compound; space group; functional; result
orthorhombic Sc₄GeS₂; Pnma; r2SCAN meta-GGA; unit cell volume (Z = 4) 531.4 Å³
ferroelectric lithium tantalate; -; r2SCAN meta-GGA; "unit cell volume (hexagonal axes) 315.4 Å³; number of formula units Z 6; volume per atom 10.51 Å³"
rhombohedral Li₂Si; R3̄m; r2SCAN meta-GGA; "unit cell volume (hexagonal axes, 18 atoms) 302.2 Å³; volume per atom 16.79 Å³"
rhombohedral calcium titanium oxide; R3̄; r2SCAN+U; unit cell volume (hexagonal axes, Z = 6) 363.9 Å³
tetragonal SrCuGe₃; I4mm; DFT (PBEsol); "unit cell volume (Z = 2) 195.0 Å³; volume per atom 19.50 Å³"
C54-titanium disilicide; -; r2SCAN-L; unit cell volume (24 atoms) 336.0 Å³
orthorhombic RhNbO₄; Cmmm; DFT (PBEsol); "unit cell volume 131.9 Å³; number of formula units Z 2; volume per atom 10.99 Å³"
monoclinic Hf₅InPt₄; C2/m; MACE-MPA-0 (machine-learned potential); unit cell volume (Z = 2) 424.3 Å³
orthorhombic BaTe₂O₆; Cmcm; r2SCAN+U; "unit cell volume 530.6 Å³; number of atoms in the cell 36; volume per atom 14.74 Å³"
cubic LiMg₃; Fm3̄m; r2SCAN meta-GGA; "unit cell volume 341.3 Å³; number of atoms in the cell 16"
monoclinic Sr₄Mg₃Ga₂; C2/m; r2SCAN meta-GGA; unit cell volume (18 atoms) 590.8 Å³
trigonal NiCuIn₃; P3m1; DFT (PBEsol); "unit cell volume 89.84 Å³; number of atoms in the cell 5"
LaYSeS; R3m; HSE12s; unit cell volume (hexagonal axes, 12 atoms) 292.8 Å³
tetragonal Nb₅S₄; I4/m; r2SCAN meta-GGA; "unit cell volume (18 atoms) 311.2 Å³; volume per atom 17.29 Å³"
tetragonal Hf₅N₄; I4/m; r2SCAN meta-GGA; "unit cell volume (18 atoms) 231.2 Å³; volume per atom 12.85 Å³"
orthorhombic Co₇Ir₃; Amm2; r2SCAN meta-GGA; "unit cell volume 241.8 Å³; number of formula units Z 2; volume per atom 12.09 Å³"
delta-dinickel silicide; -; r2SCAN meta-GGA; unit cell volume (Z = 4) 127.9 Å³
LiBeP; P4/nmm; DFT-LDA; unit cell volume (Z = 2) 73.83 Å³
Ruddlesden–Popper LiLaTiO₄; -; r2SCAN meta-GGA; unit cell volume (14 atoms) 171.6 Å³
cubic Co₂InGe; Fm3̄m; BEEF-vdW; "unit cell volume (Z = 4) 225.9 Å³; volume per atom 14.12 Å³"
trigonal Re₂Se₃Te; P3m1; rev-vdW-DF2; "unit cell volume 128.3 Å³; number of formula units Z 1"
tetragonal IrRuCo₂; P4/mmm; DFT (PBE); "unit cell volume 49.63 Å³; number of formula units Z 1"
trigonal Ge₂Y₂Te₅; P3̄m1; rVV10; unit cell volume (Z = 1) 289.7 Å³
rhombohedral MgCdZn₂O₄; R3m; MACE-MPA-0+D3(BJ) (machine-learned potential); "unit cell volume (hexagonal axes, 24 atoms) 314.3 Å³; volume per atom 13.10 Å³"